With r²SCAN, we obtain for Ti3InC2 MAX phase a volume of the conventional unit cell (Z = 2) of 160.6 Å³ and a volume per atom of 13.38 Å³.

With HSE12s+SOC, we obtain for Hf2Pt3Al (space group R-3m, #166) a cell volume (hexagonal axes, 18 atoms) of 300.1 Å³.

With SevenNet-0 (machine-learned potential), we obtain for cubic cadmium(II) telluride a cell volume V (Z = 4) of 291.4 Å³ and a volume per atom of 36.43 Å³.

Calculations on Ta4Nb4Cr12CoNi3 (space group C2/m, #12) with SevenNet-l3i5 (machine-learned potential) yield a cell volume V (48 atoms) of 657.2 Å³.

With GGA-PBEsol, we obtain for Ti3Cu2Al4 (space group C2/m, #12) a unit cell volume of 266.3 Å³ and a number of formula units Z of 2.

Calculations on LaCoH6 (space group R-3m, #166) with r²SCAN yield a cell volume (hexagonal axes) of 202.3 Å³ and a number of formula units Z of 3.

With r²SCAN, we obtain for YMoSi (space group Pnma) a unit cell volume of 229.8 Å³ and a number of formula units Z of 4.

With GGA-PBEsol, we obtain for KNa2Ag3O6 (space group C2/m) a unit cell volume (48 atoms) of 668.1 Å³ and a volume per atom of 13.92 Å³.

With HSE, we obtain for Li3SbSSe3 (space group R3m) a volume of the unit cell (hexagonal axes, Z = 3) of 755.3 Å³ and a volume per atom of 31.47 Å³.

Calculations on C54 TiSi2 (space group Fddd) with GGA-PBE yield a cell volume of 341.0 Å³ and a number of formula units Z of 8.

Calculations on La2C2O (space group P4/nmm) with r2SCAN+rVV10 yield a volume of the conventional unit cell (10 atoms) of 173.6 Å³ and a volume per atom of 17.36 Å³.

With PET-OMAD-S (machine-learned potential), we obtain for titanium monosilicide (space group Cmmm, #65) a cell volume of 56.35 Å³ and a number of formula units Z of 2.